{"formula": "LaBN₂", "sg": "#2", "xc": "DFT-r2SCAN", "elastic constant C44 [GPa]": 73.5, "elastic constant C55 [GPa]": 68.8, "elastic constant C66 [GPa]": 58.4, "elastic constant C14 [GPa]": 5.1, "elastic constant C15 [GPa]": 16.5, "elastic constant C16 [GPa]": 27.2}